First-principles data

optB88-vdW predicts that Ti2IrSi2 [Immm] (remark: doubtful: the average over energy may be far from the value at the Fermi level itself, and can even change the other way) has a density of states within about 0.4 eV of the Fermi level of 0.757 states/eV per atom.
r2SCAN+rVV10 shifted to the HSE06 gap predicts that TlOsCl₅ [No. 2] has a calculated onset above band gap of 0.28 eV, an onset of direct absorption at 10 per μm of 2.29 eV, a direct absorption at 589 nm of 5.0 per μm and an efficiency of an ideal solar cell 0.5 μm thick by direct absorption of 23.9 %.
PBEsol+U predicts that Mg2NiO3 [Immm] (-0.5% uniaxial strain along [100]) has a magnetic moment of 0.00 μB per atom.
SevenNet-l3i5 (machine-learned potential) predicts that Sn₃CuAu₂ [No. 167] (remark: without LO-TO splitting) has a highest zone-center phonon of 167 cm⁻¹.
HISS predicts that Mn2SiSe4 [Cmmm] has a largest spin moment on one atom of 4.585 μB.
r2SCAN meta-GGA predicts that Be substituting for Ge in Mn3Ge [P63/mmc] (8.33% Be) (remark: doubtful: the cell isn't fully relaxed) has a density of states within about 0.4 eV of the Fermi level of 0.668 states/eV per atom, a spin polarisation near the Fermi level of -23.35 %, a net spin moment of the cell of 117.4 μB and a largest spin moment on one atom of 3.534 μB.
r2SCAN meta-GGA gives LaRhIrSnP [No. 129] an elastic constant (C11) of 226 GPa, an elastic constant (C12) of 124 GPa, an elastic constant (C13) of 112 GPa, an elastic constant (C33) of 225 GPa, an elastic constant (C44) of 72.3 GPa and an elastic constant (C66) of 101 GPa.
r2SCAN meta-GGA gives Au₇In₂Bi [No. 65] a width of hyperbolic range of 0.00 eV and a mean interband ε2 from 800 to 2500 nm of 56.